compound; symmetry; case; theory; remark; result
PbNiF6; No. 148; -; r2SCAN+U; -; "field gradient Vzz (Pb) -2.27 ×10²¹ V/m²; field gradient's asymmetry (Pb) 0.01; field gradient Vzz (Ni) -0.27 ×10²¹ V/m²; field gradient's asymmetry (Ni) 0.16; quadrupole coupling size (Ni) 1.05 MHz; highest NQR line (Ni) 0.526 MHz"
cubic SrF2(110)/tetragonal BaTiO3(110), lattice match 3; -; -; r2SCAN+rVV10; -; "work of separation 1.05 J/m²; shortest distance across 2.08 Å; interface dipole -1.72 eV"
Fe2Al3Ga; No. 5; at the lattice parameters of Ru2Al3Ga; AM05; doubtful: the gap is so narrow that the bands may be crossed or inverted; calculated band gap 0.06 eV
C13H23ClO; No. 4; -; r2SCAN+rVV10; -; "hole mass (along b) 12 m_e; hole mass (at 2° from a) 14 m_e"
C15b-type YbCu4In; -; -; DFT (r2SCAN); -; "unscreened plasma energy of free electrons 4.06 eV; lowest plasmon 9.94 eV; sunlight absorbed by an opaque piece 40 %; daylight through a 10 nm film 14 %; mean interband ε2 from 800 to 2500 nm 31"
LaHfNbO6; No. 163; -; DFT (PBEsol); -; formation energy -3.26 eV/atom
Y6AuTe2; No. 62; -; r2SCAN+rVV10; -; formation energy -0.95 eV/atom
TlTmSe2; No. 166; -; r2SCAN + spin-orbit coupling; -; undoped Seebeck coefficient (900 K) 336 μV/K
amorphous Sb24S76; -; -; r2SCAN+rVV10; "a learned potential made the glass; this method failed its lab check; its conductivities tend to be low"; "Allen-Feldman thermal conductivity at 300 K 0.175 W/(m K); thermal diffusivity at 300 K 0.126 mm²/s"
BaNi2Sn2O7; No. 139; -; hybrid DFT (HSE06); -; calculated band gap 2.99 eV
C22H24Cl2Cu2F2N4O12; No. 2; -; r2SCAN+rVV10; -; "energy above hull 488 meV/atom; cohesive energy 4.53 eV/atom; density 2.04 g/cm³"
RhPd7; No. 225; -; DFT (r2SCAN); -; "elastic constant (C11) 238 GPa; elastic constant (C12) 159 GPa; elastic constant (C44) 88.5 GPa"
Rh5B4; No. 194; -; DFT (r2SCAN); -; "electrons per atom (filled shells, Rh 4d) 8.2; band centre from the Fermi level (filled shells, Rh 4d) -3.06 eV; electrons per atom (filled shells, B 2p) 2.3; band centre from the Fermi level (filled shells, B 2p) -4.69 eV"
ZnInAsSe3; No. 31; -; r2SCAN+rVV10; -; formation energy -0.38 eV/atom
Ba2Cu3O4Cl2; I4/mmm; -; DFT (PBEsol); -; magnetic moment 0.06 μB/atom
Ca3IrIn; Fmmm; -; DFT (r2SCAN); -; resistivity times mean free path along worst axis 27.5 ×10⁻¹⁶ Ω m²